Within DFT-r2SCAN, La₂YRhPd₂Sn₃ in Amm2, No. 38 is found to have an average net Bader charge per La atom of 1.44 e, an average net Bader charge per Y atom of 1.70 e, an average net Bader charge per Rh atom of -1.11 e, an average net Bader charge per Pd atom of -1.29 e and an average net Bader charge per Sn atom of -0.30 e.
CuMgMnGaO4 in I-4 was studied in r²SCAN+U, where its K_0 equals 128 GPa.
Within r²SCAN+rVV10, MgRhF₆ in C2/m, No. 12 is found to have a J_s of 0.12 T.
Within DFT-r2SCAN, KCr₅S₈ in C2/m, No. 12 (at 300 K) is found to have an ω at 50% κ_ph accumulation (100 nm grains) of 121 cm-1 and an ω at 90% κ_ph accumulation (100 nm grains) of 218 cm-1.
Within DFT-r2SCAN, YHf₂Co₃ in P4/mmm, No. 123 is found to have a K_0 of 125 GPa.
The (10-1) surface of Sc2S3 in C2/m (ending in Sc2S3 over Sc2S3) was studied in DFT-r2SCAN, where its computed energy gap at the surface equals 1.31 eV.
Within DFT-r2SCAN, Ba3CaIr2O9 in C2/c is found to have a mean on-site force constant Φ_ii of Ba of 63 N/m, a mean on-site force constant Φ_ii of Ca of 180 N/m, a mean on-site force constant Φ_ii of Ir of 733 N/m and a mean on-site force constant Φ_ii of O of 169 N/m.
Within DFT-r2SCAN, CuAlSTe in I2₁2₁2₁, No. 24 (remark: doubtful: it includes the strain energy of another functional's geometry) is found to have a ΔH_f of -0.63 eV/atom.
Within DFT-HSE06, interstitial H in As2SeS2 in P21/c is found to have a transition level (+/-) above E_v of 1.38 eV and a transition level (+/-) below E_c of 0.41 eV.
Sb₂TeS₂ in R3m, No. 160 was studied in r²SCAN+rVV10, where its minimum Sb–S interatomic distance equals 2.70 Å and its minimum Sb–Te interatomic distance equals 2.94 Å.
Within DFT-r2SCAN, Pd₉PtGa₂ in P4/mmm, No. 123 is found to have a gallium 4p occupation number per atom of 2.0 and a Ga 4p-band center vs. E_F (occupied states) of -3.92 eV.
BaMg₂P₂O₈ in R-3, No. 148 was studied in DFT-HSE06, where its computed electronic band gap equals 7.48 eV.
Within DFT-r2SCAN, Ni6SiS2 in I4mm is found to have an electronic DOS at the Fermi energy of 0.48 per eV per atom.
Within r²SCAN+rVV10 shifted to the HSE06 gap, Cd₄MnTe₄Se in I-4, No. 82 is found to have a n_o(589 nm) of 2.98 and a refractive index n_c at 589 nm of 3.00.
ZnTe₀.₀₆₂₅Se₀.₉₃₇₅/Cd₀.₇₅Zn₀.₂₅S on a (001) ZnSe substrate was studied in HSE06 + SOC, where its E_c(Cd0.75Zn0.25S) - E_c(ZnTe0.0625Se0.9375) equals -0.633 eV, its E_v(ZnTe0.0625Se0.9375) - E_v(Cd0.75Zn0.25S) equals 0.741 eV, its computed bandgap of ZnTe0.0625Se0.9375 equals 2.180 eV and its computed bandgap of Cd0.75Zn0.25S equals 2.288 eV.
Within DFT-r2SCAN, ZnAl2Se4 in P-42m is found to have a Zn-site V_zz of -1.12 ×10²¹ V/m², a η_Q(Zn) of 0.00, a magnitude of the Zn quadrupole coupling constant of 3.30 MHz, a highest-frequency Zn NQR line of 0.991 MHz, an Al-site V_zz of 0.21 ×10²¹ V/m² and a η_Q(Al) of 0.25.